Calculated properties

O4 Pd3 Sr1 (No. 223); r2SCAN; incompressibility 174 GPa
SrFeF5 (P21/c); r2SCAN+U; distance between the nearest iron and fluorine atoms 1.87 Å; distance between the nearest strontium and fluorine atoms 2.39 Å
N6 Si2 Sr5 (No. 15), at 300 kelvin; r2SCAN; frequency below which phonons contribute 50% of κL in 100 nm grains 85 cm-1; frequency below which phonons contribute 90% of κL in 100 nm grains 380 cm-1
O7 Pt2 Sc2 (No. 227), conduction electrons; HSE06 with spin–orbit coupling; thermoelectric power at 900 K and a carrier density of 1e+18 cm⁻³ -694 μV K⁻¹; thermoelectric power at 900 K and a carrier density of 1e+19 cm⁻³ -495 μV K⁻¹; thermoelectric power at 900 K and a carrier density of 1e+20 cm⁻³ -300 μV K⁻¹; thermoelectric power at 900 K and a carrier density of 1e+21 cm⁻³ -122 μV K⁻¹
La5 Ru1 Te2 (No. 55); r2SCAN+rVV10; reflectivity at 450 nm 37 %; reflectivity at 550 nm 48 %; reflectivity at 633 nm 50 %; reflectivity at 650 nm 50 %
Al2 Ga2 In1 P5 (No. 20); r2SCAN; computed band gap 1.85 eV
Cu1 Ni5 Te8 (No. 216); r2SCAN; reflectivity at 450 nm 49 %; reflectivity at 550 nm 56 %; reflectivity at 633 nm 56 %; reflectivity at 650 nm 56 %
I-42d AgGaSe2(101) on I-42d AgAlSe2(101); r2SCAN+rVV10 with dielectric-dependent hybrid r2SCAN band edges (remark: not checked against measurements); hole barrier from the film into the substrate 0.40 eV; electron barrier from the substrate into the film -0.77 eV
Al1 Cd2 Cu1 Te4 (No. 31); HSE06+D3; formation energy from the elements -0.43 eV/atom
VCoSb (F-43m), (110) surface; r2SCAN; E_surf 1.24 J m-2
(105)-oriented Co2 Si2 Zr1 surface (No. 139), spin-unpolarized; r2SCAN; E_surf 2.30 J m-2
Au1 Ge1 O1 Sc4 (No. 63); r2SCAN; distance between the nearest scandium and oxygen atoms 2.12 Å; distance between the nearest scandium and gold atoms 2.69 Å; distance between the nearest scandium and germanium atoms 2.77 Å
IrCoSi (P4/nmm), Ru substituting for Ir, 1 in 8; r2SCAN (remark: doubtful: a missing or small moment may come from starting with too little spin, or none); density of states within about 0.4 eV of the Fermi energy 1.017 states/eV per atom
V(110) on MgTiO3(10−14) (ilmenite structure); r2SCAN+rVV10 with HSE06 band edges; Schottky barrier Φn 0.88 eV
P2 S1 Zr6 (No. 12); r2SCAN; unscreened Drude ħω_p 2.86 eV; lowest unscreened intraband plasma energy over electric-field directions 2.60 eV; energy of the lowest plasmon mode 18.47 eV; solar energy absorption of an opaque layer 45 %; VLT (10 nm film) 25 %; width of the hyperbolic frequency range 0.00 eV
Ir1 N6 Na3 O12 (No. 166); r2SCAN; position of the strongest infrared absorption band 1460 cm-1; infrared intensity IIR of the strongest IR-active phonon 3547 km/mol; total IR intensity 8460 km/mol; maximum polar-mode LO frequency ωLO 1536 cm-1